Calculated properties

Calculations on defect chalcopyrite CdGa2S4 with r2SCAN yield a powder SHG coefficient of 13.9 pm/V, a largest nonlinear optical coefficient d with fundamental and second harmonic polarised in the same direction of 19.0 pm/V and a Miller δ of 0.168 pm/V.

With r2SCAN, we obtain for Tl4SiS4 [No. 9] a powder SHG coefficient of 11.5 pm/V, a largest nonlinear optical coefficient d with fundamental and second harmonic polarised in the same direction of 19.8 pm/V and a Miller δ of 0.048 pm/V.

With r2SCAN, we obtain for ZnGa2TeS3 [No. 1] a powder SHG coefficient of 26.5 pm/V, a largest nonlinear optical coefficient d with fundamental and second harmonic polarised in the same direction of 43.8 pm/V and a Miller δ of 0.173 pm/V.

With r2SCAN, we obtain for Y3ScO6 [Cmc21] a powder SHG coefficient of 2.79 pm/V, a largest nonlinear optical coefficient d with fundamental and second harmonic polarised in the same direction of 4.28 pm/V and a Miller δ of 0.100 pm/V.

With r2SCAN, we obtain for WN2 [Fd-3m] a powder SHG coefficient of 0.00 pm/V and a largest nonlinear optical coefficient d with fundamental and second harmonic polarised in the same direction of 0.00 pm/V.